Calculated properties

TaNb<sub>2</sub>HfC<sub>4</sub> in #156 by PET-OMat-S (machine-learned potential) => cell volume (Z = 1) 110.6 Å³
ScPdAs in #62 by r²SCAN+rVV10 => volume of the conventional unit cell (Z = 4) 202.7 Å³
Rh2PbBi3 in Pm by DFT-r2SCAN => unit cell volume (6 atoms) 148.1 Å³, volume per atom 24.69 Å³
cubic Laves phase SmRu<sub>2</sub> by DFT-r2SCAN => unit cell volume (Z = 8) 434.9 Å³
C<sub>14</sub>H<sub>8</sub>CuF<sub>4</sub>N<sub>4</sub>O<sub>4</sub> in #2 by r²SCAN+rVV10 => volume of the unit cell (Z = 1) 360.5 Å³
MgZnO<sub>2</sub> in #123 by vdW-DF-cx => unit cell volume 39.04 Å³, number of formula units Z 1, volume per atom 9.759 Å³
PtAlF<sub>6</sub> in #12 by vdW-DF3-opt2 => cell volume 199.2 Å³, number of atoms in the cell 16, volume per atom 12.45 Å³
Cs3P7 in R3c by r²SCAN+rVV10 => cell volume V (hexagonal axes) 2063 Å³, number of formula units Z 6
Y2PdSi in Amm2 by DFT-r2SCAN => cell volume V 180.2 Å³, number of formula units Z 2
ZnCdAs<sub>2</sub>O<sub>7</sub> in #9 by HISS+SOC => volume of the unit cell 559.2 Å³, number of formula units Z 4
scheelite strontium tungsten oxide by SCAN+rVV10 => cell volume (Z = 4) 346.8 Å³
Ru<sub>2</sub>B in #194 by DFT-r2SCAN => conventional cell volume (6 atoms) 67.68 Å³
NiMnGe<sub>2</sub>O<sub>6</sub> in #148 by r²SCAN+U => conventional cell volume (hexagonal axes) 603.0 Å³, number of formula units Z 6, volume per atom 10.05 Å³
Pb<sub>5</sub>SnSe<sub>4</sub>S<sub>2</sub> in #10 by DFT-r2SCAN => volume of the unit cell 338.4 Å³, number of atoms in the cell 12
Zn<sub>4</sub>Te<sub>3</sub>Se in #8 by MACE-MPA-0 (machine-learned potential) (remark: doubtful: this method may have relaxed the cell to another structure than the given one) => volume of the unit cell 518.1 Å³, number of formula units Z 2
Sc<sub>12</sub>Co<sub>2</sub>OsSnSi<sub>2</sub> in #71 by DFT-r2SCAN => unit cell volume (Z = 2) 729.4 Å³, volume per atom 20.26 Å³